Calculated properties

- orthorhombic TaW2O8 (Cmmm): CHGNet 0.3.0 (machine-learned potential) unit cell volume 267.9 Å³, number of formula units Z 2
- monoclinic PmSmY2N4 (P2/m): DFT-r2SCAN conventional cell volume 124.2 Å³, number of atoms in the cell 8
- monoclinic CoPt2NiSi4 (Pm): DFT-PBE volume of the conventional unit cell 109.2 Å³, number of atoms in the cell 8
- Na2InGaSe4 (I-42m): DFT (LDA) volume of the unit cell 434.4 Å³, number of formula units Z 2, volume per atom 27.15 Å³
- Ir5Al (P4/mmm): DFT-PBEsol volume of the conventional unit cell (6 atoms) 86.53 Å³
- tetragonal CuIn4 (I4/mmm): DFT-PBE cell volume 236.0 Å³, number of atoms in the cell 10
- alpha-Y2TiO5: DFT-r2SCAN cell volume (Z = 4) 428.5 Å³, volume per atom 13.39 Å³
- tetragonal Be2SiC2 (P-4m2): r2SCAN+rVV10 unit-cell volume (Z = 1) 40.45 Å³, volume per atom 8.090 Å³
- rhombohedral BAlNAs (R3m): DFT-PBEsol cell volume (hexagonal axes, Z = 6) 297.7 Å³
- orthorhombic strontium tin oxide (Pnma): SevenNet-l3i5 (machine-learned potential) volume of the conventional unit cell 275.6 Å³, number of atoms in the cell 20, volume per atom 13.78 Å³
- tetragonal HfSiS (P4/nmm): DFT (LDA) conventional cell volume 95.23 Å³, number of atoms in the cell 6, volume per atom 15.87 Å³
- orthorhombic Sc2HfO4 (Cmmm): SevenNet-0 (machine-learned potential) volume of the unit cell 176.9 Å³, number of formula units Z 2
- tetragonal In4CN2O (I-42m): DFT-PBEsol cell volume V 254.1 Å³, number of atoms in the cell 16
- BaNiF4 (Cmc21): PET-OMat-S (machine-learned potential) volume of the conventional unit cell 367.9 Å³, number of atoms in the cell 24
- monoclinic YGa2AlN4 (Pm): PET-OMAD-S+D3(BJ) (machine-learned potential) volume of the conventional unit cell (8 atoms) 99.03 Å³
- cubic Sr2HoReO6 (Fm-3m): DFT-r2SCAN unit-cell volume (Z = 4) 560.8 Å³, volume per atom 14.02 Å³